First-principles data

With DFT (PBEsol), we obtain for tetragonal La2ThAlC (P4/mmm) a net moment per formula unit of 0.00 μB.
With DFT (r2SCAN), we obtain for tetragonal Cs2AuAlF6 (I4/mmm) a magnetic moment of 0.00 μB/formula unit.
Calculations on cubic nickel diselenide with DFT (PBEsol) yield a magnetic moment per formula unit of 0.00 μB.
Calculations on triclinic V3O6(AsO4) (P-1) with r²SCAN+U yield a magnetic moment per formula unit of 0.00 μB.
Calculations on cubic W3Ge (Pm-3n) with DFT (r2SCAN) yield a total magnetic moment of 0.00 μB/formula unit.
With vdW-DF-cx, we obtain for trigonal Mo2TeSe3 (P3m1) a total magnetic moment per formula unit of 0.00 μB.
Calculations on Heusler Cu2ZrAl with DFT (PBEsol) yield a total spin moment of 0.00 μB per formula unit.
Calculations on monoclinic Mg2FeNbO6 (P2_1/m) with DFT (r2SCAN) yield a magnetic moment of 0.00 μB/formula unit.
Calculations on rhombohedral SnVO2 (R-3m) with DFT (r2SCAN) (remark: the magnetic order is undecided) yield a magnetic moment per formula unit of 0.00 μB.
With r²SCAN+rVV10, we obtain for rhombohedral NbAsS2 (R-3m) a net magnetic moment of 0.00 μB per formula unit.
With DFT (r2SCAN), we obtain for rhombohedral Li2FeTi3O8 (R3m) a total spin moment per formula unit of 0.00 μB.
With r²SCAN+rVV10, we obtain for monoclinic Bi4MnSe7 (C2/m) a magnetic moment of 0.00 μB per formula unit.
With r²SCANh, we obtain for BaCa2Bi2 (P-3m1) a net magnetic moment of 0.00 μB per formula unit.
Calculations on tetragonal CeCu2Pb2 (I4/mmm) with DFT (LDA) (remark: another spin order may be lower) yield a magnetic moment of 0.93 μB/formula unit.
With DFT (PBE), we obtain for trigonal HfNbSnB (P-3m1) a magnetic moment of 0.00 μB per formula unit.
With DFT (r2SCAN), we obtain for inverse perovskite Ba3SiO a net moment of 0.00 μB/formula unit.
Calculations on monoclinic Mo2O3F (P2_1) with DFT (r2SCAN) yield a total magnetic moment per formula unit of 0.00 μB.
Calculations on monoclinic BiIn7Se20 (Cm) with r²SCAN+rVV10 yield a net magnetic moment of 0.00 μB/formula unit.
With r²SCAN+U+rVV10, we obtain for trigonal BaV2Cl6 (P-31m) a total magnetic moment of 6.00 μB/formula unit.
Calculations on monoclinic La2HfTiO4N2 (Pc) with DFT (r2SCAN) yield a magnetic moment of 0.00 μB/formula unit.
Calculations on monoclinic Fe5Si (C2/m) with hybrid DFT (HSE06) yield a net moment of 14.09 μB/formula unit.
Calculations on monoclinic AuIn17Sb6S36 (Pm) with HSEsol yield a net moment of 0.00 μB/formula unit.
Calculations on tetragonal CeBa2NbO6 (P4/mmm) with DFT (PBE) yield a net magnetic moment of 0.30 μB per formula unit.
Calculations on tetragonal ZrVTe8 (P422) with DFT (PBE) (remark: another spin order may be lower) yield a total magnetic moment of 0.66 μB per formula unit.
Calculations on tetragonal YMn2Ga2C (P4/mmm) with DFT (LDA) (remark: other calculations of this phase find no net moment) yield a magnetic moment of 1.58 μB/formula unit.
Calculations on trigonal Cs2NpF6 (P-3m1) with r²SCAN+U yield a magnetic moment per formula unit of 3.00 μB.
With r²SCAN+D4, we obtain for WOF4 (P-1) a magnetic moment of 0.00 μB per formula unit.
With DFT (r2SCAN), we obtain for orthorhombic Mn2FeO3 (Ibam) a magnetic moment of 0.00 μB/formula unit.
Calculations on tetragonal ScHf3Cd4 (I4/mmm) with DFT (r2SCAN) (remark: the magnetic order is undecided) yield a net moment of 0.84 μB/formula unit.
With DFT (r2SCAN), we obtain for SrMo5O8 (P21/c) a total spin moment per formula unit of 0.00 μB.
With r²SCAN+rVV10, we obtain for CsYCoSe3 (Cmcm) a total magnetization of 0.00 μB per formula unit.
With DFT (PBE), we obtain for Ni5SiAs3 (C2/c) a magnetic moment of 0.00 μB/formula unit.